Computed values

Compound  Space group  System  Theory  ZT_max (n-type, T = 900 K, κ_ph scaled from 300 K)
BaCu2O4  Cmmm  temperature: 300  derived from AMSET without the carriers' screening of phonons (r2SCAN's bands fitted to HSE06's, with spin-orbit coupling), and from the phonons' Boltzmann equation (r2SCAN)  0.11